Computed values

Li3Tl3Gd2F12 (P1) was studied in r2SCAN+rVV10, where its density equals 6.35 g/cm³, its energy above competing phases equals 117 meV/atom and its cohesive energy equals 4.76 eV/atom.
Mn2TcO4 (Imma, orthorhombic) was studied in r2SCAN+U, where its density equals 5.37 g/cm³ and its energy above competing phases equals -5 meV/atom.